First-principles data

Compound & Symmetry & Case & Theory & Remark & Result \\
\hline
Cr₃Si on top of Si (110), with segregated O & - & - & r2SCAN & - & areal energy density of the interface 0.25 J m-2 \\
Zn₉Pd₂Ca₃ & Immm & - & r2SCAN & - & ε_2^inter(3 eV) 6.3; ε_2^inter(5 eV) 4.6 \\
Ga₃InBSb₅ & R3m & - & SCAN & - & DOS within ~0.2 eV of E_F 0.058 states/eV per atom \\
Nb₂SrBaO₆ & P4/mmm & - & r2SCAN & - & lightness (L*) 58; CIELAB a* 62; CIE b* 54; chroma (C*_ab) 82 \\
Ag5PdF8 & I-4 & - & r2SCAN & - & bulk modulus 67 GPa \\
GaCdPr & P-62m & - & r2SCAN & - & bulk modulus 66 GPa \\
TaON & C2/m & C-for-O substitution, Wyckoff site 4i, x = 0.36, y = 0, z = 0.79 & r2SCAN with HSE06 band edges & further charges may be stable & PL band width W(300 K) for hole capture by the -2 state 0.54 eV \\
InAgSiS₄ & I-4 & - & r2SCAN & - & volume 24 Å3/atom \\
NbMg₂LaN₄ & Pmn2₁ & - & r2SCAN & - & Fröhlich α (electrons) 1.29; e⁻ polaron binding energy 89 meV; e⁻ polaron eff. mass 0.90 m0; hole polaron coupling constant (Froehlich alpha) 2.45; stabilisation energy of the hole polaron 170 meV; hole polaron effective mass 3.8 m0 \\
PuAgH₂Cl₈ & P-1 & - & r2SCAN+rVV10 & - & computed E_g 0.6 eV \\
Ca4MgN & Cmcm & - & r2SCAN+rVV10 & - & calculated density 1.95 g/cc \\
Ga₄AgPt₃Sr₂ & P-4m2 & - & r2SCAN & - & ε_2^inter(3 eV) 5.8; ε_2^inter(5 eV) 4.7 \\
FeRb₄TeCl₁₂ & P4/mmm & - & r2SCAN+U+rVV10 & - & formation energy -1.5 eV/atom \\
alpha-Tb₂S₃ & - & Zr-for-Tb substitution, 4c position, (x, y, z) = (0.01, 0.25, 0.19) & r2SCAN with HSE06 band edges & 4f levels left out & donor level (0/+1) above E_v 1.30 eV; donor level (0/+1) below E_c 0.02 eV \\
Ir₃Co & Pm-3m & - & r2SCAN & - & lightness (L*) 90; CIELAB a* 0.00; CIE b* 1; chroma (C*_ab) 1 \\
Al₂Cu₂SeS₃ & C2 & - & r2SCAN & signs depend on the cell's orientation & piezoelectric coefficient e34 -0.11 C/m2; piezoelectric coefficient e36 -0.06 C/m2 \\